Computed values

tetragonal Ga2RuSn (space group No. 136) | DFT (r2SCAN) | rms electron velocity at the Fermi level 1.85 10⁵ m/s
orthorhombic Pt3SiY4 (space group No. 26) | DFT (r2SCAN) | rms electron velocity at the Fermi level 2.40 10⁵ m/s
tetragonal dinickel boride (space group No. 140) | DFT (r2SCAN) | rms electron velocity at the Fermi level 3.85 10⁵ m/s | intermediate plasma frequency ωp normalized to the smallest ωp 1.0
monoclinic Hf6SbTe (space group No. 5) | DFT (r2SCAN) | rms electron velocity at the Fermi level 2.18 10⁵ m/s
LaZnPb (space group P63/mmc) | DFT (r2SCAN) | rms electron velocity at the Fermi level 3.44 10⁵ m/s | intermediate plasma frequency ωp normalized to the smallest ωp 1.4
LiAu2Ga (space group P4/mmm) | DFT (r2SCAN) | rms electron velocity at the Fermi level 11.48 10⁵ m/s
monoclinic Ac3Cu2Ge4 (space group No. 12) | DFT (r2SCAN) | rms electron velocity at the Fermi level 3.87 10⁵ m/s
rhombohedral Cd5Hg6Sr3Te2 (space group No. 166) | r2SCAN+rVV10 | rms electron velocity at the Fermi level 7.58 10⁵ m/s | minimum plasma frequency over all directions 0.64 eV | ρλ figure of merit 25.9 10⁻¹⁶ Ω m² | product of bulk resistivity and mean free path along the most favourable axis 17.6 10⁻¹⁶ Ω m² | worst-axis ρλ product 459.8 10⁻¹⁶ Ω m² | plasma frequency anisotropy (ωp,max − ωp,min) 4.22 eV
tetragonal Ba3Ge3Sr2 (space group No. 121) | DFT (r2SCAN) | rms electron velocity at the Fermi level 3.77 10⁵ m/s